| Crystal | Symmetry | System | Method | Remark | Result | measured |
|---|---|---|---|---|---|---|
| YRhPdIn | F-43m | - | r2SCAN meta-GGA | - | density 9.205 g/cm³; mean distance to the nearest neighbour 2.892 Å; lattice constant a 6.680 Å; mean distance from the Rh site to its 8 nearest neighbours 2.892 Å | - |
| TiTeF8 | I-42m | - | r2SCAN+rVV10 | - | density 3.62 g/cm³; energy above competing phases 241 meV/atom; cohesive energy 4.17 eV/atom | - |
| TlF2 | P6_3mc | - | r2SCAN meta-GGA | - | density 8.07 g/cm³; energy above competing phases 21 meV/atom; cohesive energy 3.28 eV/atom | - |
| InTiWN2 | P4/nmm | - | r2SCAN meta-GGA | - | density 8.95 g/cm³; cohesive energy 5.83 eV/atom; states at Fermi level 0.33 per eV per atom | - |
| La4Zn4Al3In | Pm | - | r2SCAN meta-GGA | - | density 5.920 g/cm³; mean distance to the nearest neighbour 2.844 Å; lattice constant a 7.752 Å; lattice constant b 4.698 Å; lattice constant c 7.804 Å; β of the conventional cell 91.26 ° | - |
| Mn2CrSbS6 | P-3m1 | - | r2SCAN+rVV10 | - | density 4.18 g/cm³; energy above competing phases 136 meV/atom; cohesive energy 3.88 eV/atom; states at Fermi level 0.39 per eV per atom | - |
| amorphous 77.3ZnO-22.7Ga2O3 (mol%) | - | - | r2SCAN+rVV10 | a learned potential made the glass | density 5.29 g/cm³ | - |
| KCrTe2 | R-3m | - | r2SCAN+rVV10 | - | density 4.95 g/cm³; energy above competing phases -44 meV/atom; cohesive energy 3.23 eV/atom | - |
| 12R-Ba4CeMn3O12 | - | - | r2SCAN meta-GGA | - | density 6.22 g/cm³; energy above competing phases -9 meV/atom; cohesive energy 5.64 eV/atom | - |
| Sr2Ti6O13 | C2/m | - | r2SCAN+U+rVV10 | - | density 4.32 g/cm³; energy above competing phases 25 meV/atom | - |
| SrMg5Au2 | Immm | - | r2SCAN meta-GGA | - | density 5.29 g/cm³; energy above competing phases 13 meV/atom; states at Fermi level 0.48 per eV per atom | - |
| Ru0.067Zn0.933Se | F-43m | random alloy | r2SCAN meta-GGA | - | density 5.38 g/cm³ | - |
| Ba3TeS2 | Pnma | - | r2SCAN meta-GGA | - | density 4.56 g/cm³; energy above competing phases 40 meV/atom; cohesive energy 4.66 eV/atom | - |
| amorphous Hf64Al29Zr7 oxide | - | - | r2SCAN+rVV10 | a learned potential made the glass | density 7.759 g/cm³; Young's modulus 155.998 GPa; mean coordination of the cations 5.899; mean bond length 2.041 Å; formation energy -3.591 eV/atom | - |
| CsNbO(SO4)2 | Pnma | - | r2SCAN meta-GGA | - | density 3.47 g/cm³ | - |
| amorphous Si0.81B0.19O0.672N0.822 | - | - | r2SCAN+rVV10 | a learned potential made the glass | density 2.628 g/cm³; Young's modulus 158.388 GPa; mean coordination of the cations 3.797; mean bond length 1.657 Å; formation energy -1.760 eV/atom | - |
| Fe8Ir | R-3 | - | r2SCAN meta-GGA | - | density 9.71 g/cm³; energy above competing phases 2 meV/atom; cohesive energy 5.02 eV/atom; states at Fermi level 0.64 per eV per atom | - |
| Li2BeGeSe4 | I-4 | - | r2SCAN meta-GGA | - | density 3.95 g/cm³; energy above competing phases -14 meV/atom; cohesive energy 3.55 eV/atom | - |
| Li2SnF6 | P-31m | - | r2SCAN meta-GGA | - | density 4.28 g/cm³; energy above competing phases -69 meV/atom; cohesive energy 4.29 eV/atom | - |
| Pd4GeAs3 | Pm | - | r2SCAN meta-GGA | - | density 8.84 g/cm³; energy above competing phases 99 meV/atom; cohesive energy 3.93 eV/atom; states at Fermi level 0.42 per eV per atom | - |
| AlSi4C4N | R3m | - | r2SCAN+rVV10 | - | density 3.24 g/cm³; energy above competing phases 25 meV/atom; cohesive energy 6.43 eV/atom | - |
| Ba2CdSeO6 | Fm-3m | - | DFT (PBEsol) | - | density 6.896 g/cm³; mean distance to the nearest neighbour 2.084 Å; lattice constant a 8.150 Å; mean distance from the Cd site to its 6 nearest neighbours 2.244 Å | - |
| Li2Ga3AsTe4 | Cmc2_1 | - | r2SCAN+rVV10 | - | density 4.84 g/cm³; energy above competing phases 31 meV/atom; cohesive energy 3.17 eV/atom | - |
| CoRuO2(BO3) | P2_12_12_1 | - | r2SCAN+U | - | density 5.30 g/cm³; energy above competing phases 57 meV/atom | - |
| IrRh | P-6m2 | - | r2SCAN meta-GGA | - | density 17.41 g/cm³; mean distance to the nearest neighbour 2.698 Å; lattice constant a 2.722 Å; lattice constant c 4.386 Å; mean distance from the Ir site to its 12 nearest neighbours 2.710 Å | - |
| MgO | - | - | r2SCAN meta-GGA | - | density 3.63 g/cm³; cohesive energy 5.26 eV/atom | density = 3.6 g/cm³ (periclase, 298 K), cohesive energy = 5.165 eV per atom (rocksalt (B1)) |
| H5NI2 | Imm2 | - | HSE06+D3 | - | density 2.850 g/cm³; mean distance to the nearest neighbour 1.360 Å; lattice constant a 6.374 Å; lattice constant b 6.347 Å; lattice constant c 7.858 Å; mean distance from the I site to its first shell of neighbours 2.028 Å | - |
| BaTb2O4 | P2_1/m | - | r2SCAN meta-GGA | - | density 7.78 g/cm³; energy above competing phases 16 meV/atom | - |
| ordered Sn0.25Si0.25Ge0.5SSe | C2/m | - | rVV10 | - | density 4.499 g/cm³; mean distance to the nearest neighbour 2.512 Å; lattice constant a 24.84 Å; lattice constant b 3.599 Å; lattice constant c 6.267 Å; β of the conventional cell 104.1 ° | - |
| BiInSn2Se5 | Cmc2_1 | - | r2SCAN+rVV10 | - | density 6.32 g/cm³ | - |
| RbCu2TaTe4 | Pma2 | - | r2SCAN meta-GGA | - | density 5.37 g/cm³; energy above competing phases 16 meV/atom; cohesive energy 3.74 eV/atom | - |
| Au6Zn8Sn | R-3 | - | r2SCAN meta-GGA | - | density 11.30 g/cm³; energy above competing phases 28 meV/atom; cohesive energy 2.55 eV/atom; states at Fermi level 0.24 per eV per atom | - |